Calculated properties

compound, theory, remark, result
amorphous Sn71Ge15Ga14 oxide, r²SCAN+rVV10, a learned potential made the glass, "cv (harmonic, 100 K) 0.165 J/g·K; cv (harmonic, 150 K) 0.248 J/g·K; cv (harmonic, 200 K) 0.313 J/g·K; cv (harmonic, 250 K) 0.362 J/g·K; cv (harmonic, 300 K) 0.399 J/g·K; cv (harmonic, 400 K) 0.448 J/g·K"
a-B0.43Al0.32Si0.25O1.63, r²SCAN+rVV10, a learned potential made the glass; the cells have voids, "cv (harmonic, 500 K) 1.08 J/g·K; cv (harmonic, 600 K) 1.15 J/g·K"
Fe0.73Ta0.12B0.15 metallic glass, r²SCAN, a learned potential made the glass, "cv (harmonic, 500 K) 0.366 J/g·K; cv (harmonic, 600 K) 0.372 J/g·K"
amorphous Si47C30N17H6 at 2.497 g/cm³, r²SCAN+rVV10, a learned potential made the glass, "cv (harmonic, 100 K) 0.179 J/g·K; cv (harmonic, 150 K) 0.352 J/g·K; cv (harmonic, 200 K) 0.514 J/g·K; cv (harmonic, 250 K) 0.652 J/g·K; cv (harmonic, 300 K) 0.765 J/g·K; cv (harmonic, 400 K) 0.926 J/g·K"
Co0.73Zr0.09Ge0.13B0.05 metallic glass, r²SCAN, a learned potential made the glass, "cv (harmonic, 100 K) 0.227 J/g·K; cv (harmonic, 150 K) 0.300 J/g·K; cv (harmonic, 200 K) 0.338 J/g·K; cv (harmonic, 250 K) 0.359 J/g·K; cv (harmonic, 300 K) 0.372 J/g·K; cv (harmonic, 400 K) 0.387 J/g·K"
"a-Si-N-H (19 at.% N and 11 at.% H, balance Si, density 2.304 g/cm³)", r²SCAN+rVV10, a learned potential made the glass, "cv (harmonic, 500 K) 0.927 J/g·K; cv (harmonic, 600 K) 0.969 J/g·K"
"a-Si–C–N (49 at.% Si, 40 at.% C and 11 at.% N, density 2.613 g/cm³)", r²SCAN+rVV10, a learned potential made the glass; the glass is under strong stress, "cv (harmonic, 500 K) 1.01 J/g·K; cv (harmonic, 600 K) 1.07 J/g·K"
a-Ge0.1Si0.05S0.85, r²SCAN+rVV10, a learned potential made the glass, "cv (harmonic, 500 K) 0.656 J/g·K; cv (harmonic, 600 K) 0.667 J/g·K"
a-Ge0.22As0.14Te0.11Se0.53, r²SCAN+rVV10, a learned potential made the glass, "cv (harmonic, 100 K) 0.209 J/g·K; cv (harmonic, 150 K) 0.249 J/g·K; cv (harmonic, 200 K) 0.270 J/g·K; cv (harmonic, 250 K) 0.281 J/g·K; cv (harmonic, 300 K) 0.287 J/g·K; cv (harmonic, 400 K) 0.294 J/g·K"
a-B0.47C0.07N0.46 (density 3.114 g/cm³), r²SCAN+rVV10, a learned potential made the glass; the glass is under strong stress, "cv (harmonic, 500 K) 1.30 J/g·K; cv (harmonic, 600 K) 1.46 J/g·K"
a-Al0.55Sc0.35Si0.1O1.55, r²SCAN+rVV10, a learned potential made the glass, "cv (harmonic, 100 K) 0.234 J/g·K; cv (harmonic, 150 K) 0.398 J/g·K; cv (harmonic, 200 K) 0.538 J/g·K; cv (harmonic, 250 K) 0.649 J/g·K; cv (harmonic, 300 K) 0.736 J/g·K; cv (harmonic, 400 K) 0.854 J/g·K"
a-Si0.58Al0.33Sr0.09O1.75, r²SCAN+rVV10, a learned potential made the glass, "cv (harmonic, 100 K) 0.253 J/g·K; cv (harmonic, 150 K) 0.396 J/g·K; cv (harmonic, 200 K) 0.517 J/g·K; cv (harmonic, 250 K) 0.617 J/g·K; cv (harmonic, 300 K) 0.700 J/g·K; cv (harmonic, 400 K) 0.823 J/g·K"